{"formula": "Zr10Al6O", "sg": "P-31m", "xc": "DFT (r2SCAN)", "unit-cell volume [Å³]": 329.6, "number of atoms in the cell": 17}